Simulation summary

Formula  Space group  Theory  Result
In<sub>2</sub>SbP  P-4m2  r2SCAN+rVV10  unit-cell volume (4 atoms) 119.3 Å³
LaPdO3  Pnma  DFT-PBE  cell volume V 266.2 Å³; number of atoms in the cell 20; volume per atom 13.31 Å³